Calculations on Li₂Na₃O₆Tc (C2/m) with r2SCAN shifted to the HSE06 gap yield a n∞ of 2.31, a clamped-ion dielectric permittivity ε(∞) of 5.33, an optical constant n at 589 nm of 2.57, an optical anisotropy Δn in the long-wavelength limit of 0.101, an optical anisotropy Δn (589 nm) of 0.159 and a direct absorption edge (α = 1 μm⁻¹) of 2.86 eV.
Calculations on NbO₄Sc (C2/m) with r2SCAN shifted to the HSE06 gap yield a n∞ of 2.02, a clamped-ion dielectric permittivity ε(∞) of 4.07, an optical constant n at 589 nm of 2.07, an optical anisotropy Δn in the long-wavelength limit of 0.060, an optical anisotropy Δn (589 nm) of 0.066 and an Abbe number (νd) of 31.
Calculations on CaCm₂Te₄ (P2/m) with r2SCAN+rVV10 shifted to the HSE06 gap yield a n∞ of 2.82, a clamped-ion dielectric permittivity ε(∞) of 7.96, an optical constant n at 589 nm of 3.52, an optical anisotropy Δn in the long-wavelength limit of 0.184, an optical anisotropy Δn (589 nm) of 0.533 and a direct absorption edge (α = 1 μm⁻¹) of 1.96 eV.
Calculations on Cl₂O₂Pb₂Sr (C2/m) with r2SCAN+rVV10 shifted to the HSE06 gap yield a n∞ of 2.01, a clamped-ion dielectric permittivity ε(∞) of 4.04, an optical constant n at 589 nm of 2.08, an optical anisotropy Δn in the long-wavelength limit of 0.100, an optical anisotropy Δn (589 nm) of 0.110 and an Abbe number (νd) of 20.
With r2SCAN shifted to the HSE06 gap, we obtain for P₄Re (Pbca) a n∞ of 3.83, a clamped-ion dielectric permittivity ε(∞) of 14.7, an optical constant n at 589 nm of 4.60, an optical anisotropy Δn in the long-wavelength limit of 0.170, an optical anisotropy Δn (589 nm) of 0.536 and a direct absorption edge (α = 1 μm⁻¹) of 1.78 eV.
Calculations on Ac₂O₅PdRa (P4/mbm) with r2SCAN shifted to the HSE06 gap yield a n∞ of 2.12, a clamped-ion dielectric permittivity ε(∞) of 4.50, an optical constant n at 589 nm of 2.17, an optical anisotropy Δn in the long-wavelength limit of 0.047, an optical anisotropy Δn (589 nm) of 0.057 and an Abbe number (νd) of 30.
Calculations on HgMgS₂ (P4̄m2) with r2SCAN shifted to the HSE06 gap yield a n∞ of 2.33, a clamped-ion dielectric permittivity ε(∞) of 5.45, an optical constant n at 589 nm of 2.63, an optical anisotropy Δn in the long-wavelength limit of 0.009, an optical anisotropy Δn (589 nm) of 0.145 and a direct absorption edge (α = 1 μm⁻¹) of 2.11 eV.
Calculations on PSe₂ (C2/m) with r2SCAN+rVV10 shifted to the HSE06 gap yield a n∞ of 4.19, a clamped-ion dielectric permittivity ε(∞) of 17.6, an optical constant n at 589 nm of 4.87, an optical anisotropy Δn in the long-wavelength limit of 1.715, an optical anisotropy Δn (589 nm) of 2.337 and a direct absorption edge (α = 1 μm⁻¹) of 1.11 eV.
Calculations on Cl₆MnSnV (P3̄1c) with r2SCAN+U+rVV10 shifted to the HSE06 gap yield a n∞ of 2.00, a clamped-ion dielectric permittivity ε(∞) of 4.00, an optical constant n at 589 nm of 2.07, an optical anisotropy Δn in the long-wavelength limit of 0.003, an optical anisotropy Δn (589 nm) of 0.009 and an Abbe number (νd) of 18.
Calculations on AgNO₃ (R3c) with r2SCAN shifted to the HSE06 gap yield a n∞ of 1.85, a clamped-ion dielectric permittivity ε(∞) of 3.43, an optical constant n at 589 nm of 1.91, an optical anisotropy Δn in the long-wavelength limit of 0.363, an optical anisotropy Δn (589 nm) of 0.407 and an Abbe number (νd) of 20. As measured, AgNO3 (Pbca) has a refractive index of 1.729 (at 589 nm).
With r2SCAN shifted to the HSE06 gap, we obtain for Ba₂Cs₂O₆Pu (C2/m) a n∞ of 1.84, a clamped-ion dielectric permittivity ε(∞) of 3.38, an optical constant n at 589 nm of 1.89, an optical anisotropy Δn in the long-wavelength limit of 0.078, an optical anisotropy Δn (589 nm) of 0.092 and a direct absorption edge (α = 1 μm⁻¹) of 2.67 eV.
With r2SCAN shifted to the HSE06 gap, we obtain for Li2CrHf2S6 (C2/m) a n∞ of 2.71, a clamped-ion dielectric permittivity ε(∞) of 7.33, an optical constant n at 589 nm of 2.48, an optical anisotropy Δn in the long-wavelength limit of 0.565, an optical anisotropy Δn (589 nm) of 0.340 and a direct absorption edge (α = 1 μm⁻¹) of 1.40 eV.